First-principles data

With r2SCAN meta-GGA, we obtain for Sc2NiCu (Fm-3m) a Sc 3d PDOS at E_F (states/eV/Sc atom) of 0.68, a Ni 3d PDOS at E_F (states/eV/Ni atom) of 0.45 and a Cu 3d PDOS at E_F (states/eV/Cu atom) of 0.12.
With r2SCAN+U+rVV10, we obtain for Cl6 Np1 Ti1 (C2/m) a Np-site μ_spin magnitude (incl. SOC) of 3.47 Bohr magnetons, a Ti-site μ_spin magnitude (incl. SOC) of 0.90 Bohr magnetons and a net spin moment with SOC of 4.88 μB per formula unit.
Calculations on the Mössbauer signal from 121Sb nuclei in Ag2 La1 Sb2 (Cmcm) with r2SCAN+rVV10 yield a mean IS (vs. InSb) of -0.19 mm/s.
Calculations on Sc2MnAl3 (R-3m) with r2SCAN meta-GGA yield a C11 of 190 GPa, a C12 of 39.1 GPa, a C13 of 39.7 GPa, a C33 of 195 GPa, a C44 of 75.1 GPa and a C14 of 0.9 GPa.
With r2SCAN meta-GGA, we obtain for Ag1 Rh1 Sc2 (P4/mmm) an optical absorption per unit volume of a small spherical particle in water between 400 and 700 nm of 23 μm²/μm³ and an optical absorption per unit volume of a small spherical particle in water between 700 and 1350 nm of 7.7 μm²/μm³.
With r2SCAN+rVV10 with HSE06 band edges, we obtain for gold on the molybdenum site in 2H-molybdenum disulfide (at the chemical potential limit most favorable to the defect) an energy of defect formation with the Fermi level at the gap centre of 4.28 eV.
Calculations on rhombohedral aluminum carbide (T/K = 600) with r2SCAN meta-GGA yield a lattice thermal conductivity (k_L) of 13 W/m-K, a lattice thermal conductivity κ_l in the absence of isotopic disorder of 13 W/m-K, a lattice thermal conductivity at a grain size of 100 nm of 9.6 W/m-K, a thermal diffusivity α (lattice only) of 4.0 mm²/s, a heat capacity at constant volume (C_v) of 3.20 MJ/(m³ K) and a heat-capacity-weighted anharmonic phonon linewidth as a percentage of frequency of 2.6.
Calculations on Na2ZnRh2O6 (C2/m) with r2SCAN meta-GGA yield a principal EFG component V_zz at the Na site of -0.86 ×10²¹ V/m², a Na quadrupolar asymmetry parameter η_Q of 0.31, an absolute value of eQV_zz/h at the sodium nucleus of 2.17 MHz, a frequency of the uppermost Na NQR line of 1.10 MHz, a principal EFG component V_zz at the Zn site of -5.48 ×10²¹ V/m² and a Zn quadrupolar asymmetry parameter η_Q of 0.61.
Calculations on Al1 B3 N4 (P-43m) (4 GPa) with HSE06+BSE yield a n_BSE(589 nm) of 2.143.
Calculations on Cu2 P1 (Fm-3m) with SG4 yield an elastic tensor component C44 of 60.82 GPa, an isotropically averaged Drude plasma energy of 7.041 eV, a mean ρ_0 × λ over crystal directions of 8.144 10⁻¹⁶ Ω m², a Hill-averaged Poisson ratio of 0.335, a v_L (polycrystal) of 5.648 km/s and an aggregate shear-wave velocity V_S of 2.815 km/s.
Calculations on ScGa2AlO6 (R-3) with GGA-PBEsol yield a total (electronic + ionic) dielectric constant of 16.5.
Calculations on Cs3 O5 Rb3 Zn2 (Cm) with r2SCAN shifted to the HSE06 gap yield a threshold energy for direct absorption of 1 per micrometer of 3.19 eV, a computed offset of the absorption onset above the band gap of 0.15 eV, a threshold energy for direct absorption of 10 per micrometer of 4.00 eV, a direct absorption coefficient at 589 nm of 0.00 per μm and an ideal solar conversion efficiency of a 0.5 micron thick PV cell without phonon-assisted absorption of 2.7 %.
With PBEsol+DMFT, we obtain for a neutral manganese-on-silicon antisite (site 3 of 3) in Mn11 Si5 (Pm-3m) (cell size N_atoms = 32) a long-time d-shell moment in the paramagnet (maximum over sites) of 2.268 Bohr magnetons and a largest equal-time local magnetic moment of any d shell of 2.731 Bohr magnetons.
With r2SCAN with HSE06 band edges, we obtain for the Si(100)/ScSi interface, with segregated N (remark: this method failed its lab check) an n-type barrier height of 0.30 eV and a p-type barrier height of 0.82 eV.
With r2SCAN meta-GGA, we obtain for Fe4 Si2 Zr1 (100) (Pnnm) (terminated by half a layer of Zr over Fe) a local magnetic moment of the topmost Fe atoms of 2.73 Bohr magnetons.
With GGA-PBEsol, we obtain for Ge5 Si1 (C2/m) a Hill shear modulus of 52.15 GPa, a Hill Young's modulus E_H of 126.2 GPa, a Hill-averaged Poisson ratio of 0.210, a theoretical Vickers hardness (H_v, empirical model) of 7.875 GPa and a v_L (polycrystal) of 5.409 km/s.
Calculations on MgPt3Ga2 (P6/mmm) with r2SCAN meta-GGA yield an ω_p of 5.98 eV, a √⟨v_F²⟩ of 10.3 ×10⁵ m/s, a ρ_0 × λ of 15.0 ×10⁻¹⁶ Ω m², a smallest intraband plasma frequency of 3.48 eV, a plasma frequency along the direction where it is highest of 9.12 eV and an electrical resistivity times electron mean free path (ρ·λ) for transport along the best axis of 6.92 ×10⁻¹⁶ Ω m².
Calculations on interstitial magnesium in Mg1 O4 Te1 (P2/c) with DD-RSH-CAM (remark: further charges may be stable) yield a transition level ε(2+/0) measured from the VBM of 4.10 eV and a transition level ε(2+/0) measured down from the CBM of 1.23 eV.
Calculations on Ba2 Mg1 Sr1 (Cmmm) with SG4 yield a computed band-gap energy of 0.00 eV.
Calculations on Se vacancy in HgGa4P4Se (R3m) (in the growth that favours it most) with r2SCAN with HSE06 band edges (remark: further charges may be stable) yield an E_form at the VBM (q = +2) of 0.46 eV, an E_form at the VBM (q = +1) of 0.99 eV, an E_form at the VBM (q = 0) of 0.55 eV, an E_form at the VBM (q = -1) of 1.52 eV and an E_form at the VBM (q = -2) of 2.30 eV.
With r2SCAN with spin–orbit coupling, we obtain for Hf1 N4 Zr2 (Cmcm) (remark: The undoped crystal's own electrons and holes change the coefficient by 10 μV/K or more up to 10¹⁸ per cm³ at 300 K, up to 10¹⁹ at 600 K and up to 10²⁰ at 900 K, and the second set's often at heavier doping and lower temperature too. Those values, of which some even have their sign reversed, hang on the gap, and on giving electrons and holes the same relaxation time. r2SCAN usually makes a gap too narrow. HSE06 gives these bands a gap of 0.71 eV) an undoped Seebeck coefficient at 300 K of -171 μV/K, an undoped Seebeck coefficient at 600 K of -82 μV/K and an undoped Seebeck coefficient at 900 K of -53 μV/K.
Calculations on 1L-WS2/Pb(100) with r2SCAN+rVV10 yield a work of adhesion W_adh for rigid separation of 0.346 J/m2, an interlayer distance of 3.32 Å, a contact work function of 3.98 eV and a ΔE_vac on adding the sheet of 0.338 eV.
With r2SCAN shifted to the HSE06 gap, we obtain for Mg2 N3 Ta1 (C2/c) a threshold energy for direct absorption of 1 per micrometer of 3.45 eV, a computed offset of the absorption onset above the band gap of 0.79 eV, a threshold energy for direct absorption of 10 per micrometer of 3.61 eV, a direct absorption coefficient at 589 nm of 0.00 per μm and an ideal solar conversion efficiency of a 0.5 micron thick PV cell without phonon-assisted absorption of 1.1 %.
With r2SCAN meta-GGA, we obtain for Cs1 Cu3 O2 (P-3m1) a centre wavenumber of the strongest Raman band of 512 1/cm, an area percentage of the strongest Raman peak of 74, a differential Raman cross section per unit volume of the strongest line of 77 ×10⁻⁹ per cm per sr, a Raman scattering efficiency integrated over the whole spectrum of 100 ×10⁻⁹ per cm per sr and an orientationally averaged clamped-ion permittivity of 4.49.